## LiLa2NbO6 in R3
MACE-MPA-0 (machine-learned potential) results
ΔE_f: -3.15 eV/atom

## UVI6 in C2/m
r2SCAN+U+rVV10 results
magnitude of the U spin magnetic moment with spin-orbit coupling: 1.99 μB
magnitude of the V spin magnetic moment with spin-orbit coupling: 2.64 μB

## BaSrBiNbO6 in P222
DFT-r2SCAN results
V_zz(Bi): -14.7 ×10²¹ V/m²
asymmetry parameter of the electric field gradient at Bi: 0.13
Bi NQCC (absolute value): 150 MHz
Bi NQR frequency ν_NQR (highest line): 24.9 MHz
V_zz(Nb): -1.04 ×10²¹ V/m²
asymmetry parameter of the electric field gradient at Nb: 0.75

## Ba3Ge2Bi2 in Immm, no. 71
r2SCAN+rVV10 results
spectral position of the reflectivity minimum: 520 nm
R at the reflectance dip: 33 %

## Fe2AlO4 in P4_122, no. 91
DFT-HSE06 results
maximum absolute local magnetic moment on Fe (atomic-sphere integration): 4.04 μB
maximum absolute local magnetic moment on O (atomic-sphere integration): 0.15 μB

## Ir2GeAs in Pmc2_1, no. 26
DFT-r2SCAN results
Fermi-level density of states: 0.16 per eV per atom

## trigonal CaI2(0001)/cubic BaF2(111) interface
r2SCAN+rVV10 results
work of separation: 0.256 J/m2
shortest distance across the interface: 3.61 Å
interfacial dipole: 0.0209 eV

## Rb3GaBi2 in Ibam, no. 72
r2SCAN+rVV10 shifted to the HSE06 gap results
n_a(589 nm): 3.25
index of refraction along b at a wavelength of 589 nm: 2.52
index of refraction for c-polarized light (589 nm): 3.50

## α-CoV2O6
r2SCAN+U results
single-crystal elastic constant C11: 126 GPa
single-crystal elastic constant C12: 79.4 GPa
single-crystal elastic constant C13: 30.9 GPa
single-crystal elastic constant C22: 228 GPa
single-crystal elastic constant C23: 76.3 GPa
single-crystal elastic constant C33: 87.7 GPa

## Tl2ZnSiTe4 in I-42m, no. 121
DFT-r2SCAN results
net magnetization: 0.00 μB per atom

## Cr4Al in I4/m, (110) surface, 4.5 Å film
rMGGAC results
remark: doubtful
density of states within about 0.2 eV of the Fermi energy: 0.647 states/eV per atom
spin polarization near E_F: 25.32 %
highest spin moment of any atom: 2.974 μB

## orthorhombic Ni2Ge(101)/rhombohedral CuRhO2(10-14) interface
r2SCAN+rVV10 results
shortest distance across the interface: 1.85 Å

## C12H20N2O5 in P-1
r2SCAN+rVV10 results
⟨V_Bader⟩(C): 8.1 Å3
⟨V_Bader⟩(H): 4.8 Å3
⟨V_Bader⟩(O): 16.9 Å3
⟨V_Bader⟩(N): 12.8 Å3

## MnV2O5 in Cmcm, no. 63
r2SCAN+U results
energy above the hull (EAH): 24 meV per atom
density: 4.30 g/cm3

## Rb3KCu2Sb2 in Pm, no. 6
r2SCAN+rVV10 shifted to the HSE06 gap results
long-wavelength limit of the optical refractive index n_∞: 2.50
high-frequency relative permittivity: 6.25
n(589 nm): 3.00
Δn (long-wavelength limit): 0.314
refractive-index anisotropy at 589 nm: 0.535
direct optical absorption onset E_onset at 1 μm⁻¹: 2.26 eV

## X2-Lu2SiO5 in C2/c, interstitial H
r2SCAN with HSE06 band edges results
(+1/−1) level relative to the valence band maximum: 4.02 eV
(+1/−1) level's depth below the conduction band minimum: 2.23 eV